tetragonal Nb3Cu (P4/nmm, #129) | r²SCAN | cell volume V 132.3 Å³ | number of atoms in the cell 8
tetragonal LiCuSc2Te4 (I-42m, #121) | SevenNet-0 (machine-learned potential) | cell volume V (Z = 2) 524.5 Å³
NaSrNbBiO6 (F-43m) | GGA-PBEsol | cell volume V (Z = 4) 570.3 Å³ | volume per atom 14.26 Å³
monoclinic V4SSe6Te (Cm, #8) | rev-vdW-DF2 | cell volume V 489.3 Å³ | number of formula units Z 2
Li2Sn3(P2O7)2 (P-1) | HSE | cell volume V 344.5 Å³ | number of atoms in the cell 23
tetragonal Mg3Cd3Pt4Au2 (I4/mmm, #139) | GGA-PBEsol | cell volume V (24 atoms) 398.1 Å³
monoclinic TiNbMo4 (P2/m, #10) | PET-OMAD-S (machine-learned potential) | cell volume V (6 atoms) 93.72 Å³ | volume per atom 15.62 Å³
tetragonal Nb3Pd4C3 (P4/nmm, #129) | r²SCAN | cell volume V 783.0 Å³ | number of atoms in the cell 60
monoclinic Ag2Pu2O7 (C2/m, #12) | r²SCAN+U | cell volume V (44 atoms) 633.2 Å³
rhombohedral Y4GaSb (R-3m, #166) | PET-MAD-S 1.6 (machine-learned potential) | cell volume V (hexagonal axes) 542.2 Å³ | number of formula units Z 3
tetragonal SrAuP (I4_1md, #109) | r²SCAN | cell volume V (12 atoms) 278.3 Å³
tetragonal TaNb2C3 (P4/nmm, #129) | PET-OMAD-S (machine-learned potential) | cell volume V (12 atoms) 132.0 Å³ | volume per atom 11.00 Å³
orthorhombic InAlP2 (Pna2_1, #33) | r²SCAN+rVV10 | cell volume V 364.2 Å³ | number of formula units Z 4 | volume per atom 22.76 Å³
rhombohedral ordered Mg0.5Hg0.5I (R-3m, #166) | r²SCAN | cell volume V (hexagonal axes, 12 atoms) 514.0 Å³
CdGeO2 (P4mm) | r²SCAN+rVV10 | cell volume V 54.95 Å³ | number of atoms in the cell 4
Ta3N5 (Cmcm) | RPBE | cell volume V (Z = 4) 422.1 Å³